Calculated properties

We ran HSE06 with spin–orbit coupling on hole carriers in MgOs$_3$B$_4$ (Cmcm) and found that its S (300 K, doping 1e+18 cm⁻³) is -1 μV K⁻¹, its S (300 K, doping 1e+19 cm⁻³) is -1 μV K⁻¹, its S (300 K, doping 1e+20 cm⁻³) is -1 μV K⁻¹ and its S (300 K, doping 1e+21 cm⁻³) is -5 μV K⁻¹.

When electron transport in ordered Sn$_{0.5}$Ge$_{0.5}$Te (Pm) is calculated with r2SCAN with spin–orbit coupling (remark: The undoped crystal's own electrons and holes change the coefficient by 10 μV/K or more up to 10¹⁸ per cm³ at 300 K, up to 10¹⁹ at 600 K and up to 10²⁰ at 900 K, and the second set's often at heavier doping and lower temperature too. Those values, of which some even have their sign reversed, hang on the gap, and on giving electrons and holes the same relaxation time. r2SCAN usually makes a gap too narrow. HSE06 gives these bands a gap of 0.16 eV), the S (300 K, doping 1e+19 cm⁻³) is -130 μV K⁻¹, the S (300 K, doping 1e+20 cm⁻³) is -90 μV K⁻¹ and the S (300 K, doping 1e+21 cm⁻³) is -53 μV K⁻¹.